Computed values

Q: What does MACE-MPA-0 (machine-learned potential) give for Fe4KCsAs4 in Cmmm, No. 65?
A: The volume of the conventional unit cell is 420.1 Å³ and the number of atoms in the cell is 20.

Task: estimate the r2SCAN+rVV10 result for Au2HgS2 in P212121, No. 19.
Answer: volume of the conventional unit cell (Z = 4) 455.6 Å³